Simulation summary

## tetragonal BaPtZnSn2 (#129)
r²SCAN results
5d-projected local density of states at the Fermi level per eV per barium atom: 0.37
5d-projected local density of states at the Fermi level per eV per platinum atom: 0.25
3d-projected local density of states at the Fermi level per eV per zinc atom: 0.008
5s-projected local density of states at the Fermi level per eV per tin atom: 0.047
5p-projected local density of states at the Fermi level per eV per tin atom: 0.44

## tetragonal BeB2CN4 (#121), temperature: 300
r²SCAN results
c-axis phonon thermal conductivity κph at T = 300 K (Boltzmann transport equation, r²SCAN meta-GGA): 517.56 W/mK
increase in κL from natural abundance to isotopically pure at 300 K in r2SCAN: 25.6 %

## Sn2SeS (Pmn21)
r2SCAN + SOC results
remark: The undoped crystal's own electrons and holes change the coefficient by 10 μV/K or more up to 10¹⁸ per cm³ at 900 K, and the second set's often at heavier doping and lower temperature too. Those values hang on the gap, and on giving electrons and holes the same relaxation time. r2SCAN usually makes a gap too narrow. HSE06 gives these bands a gap of 1.01 eV
intrinsic Seebeck coefficient at 600 K: -196 uV/K
intrinsic Seebeck coefficient at 900 K: -174 uV/K

## Hf2FeCo2 (Immm)
SevenNet-l3i5 (machine-learned potential) results
lowest zone-centre optic mode frequency (negative when imaginary): 81.51 cm⁻¹

## monoclinic Y2Zr3Ge4 (#14)
r2SCAN+rVV10 results
net magnetic moment μ: 0.0 μB/atom

## tetragonal Sm2CdSb4 (#115)
r²SCAN results
remark: 4f levels left out
calculated band gap: 0.0 eV

## P4/mbm YB4(100) on F-43m CuBr(111)A
r2SCAN+rVV10 with HSE06 band edges results
remark: this method failed a lab check: a barrier's change between two metals on one substrate
n-type SBH: 0.86 eV
p-type SBH: 1.33 eV

## hexagonal CaNi4Cu (#187)
r2SCAN + SOC results
magnetic polarization J (spin only): 0.25 T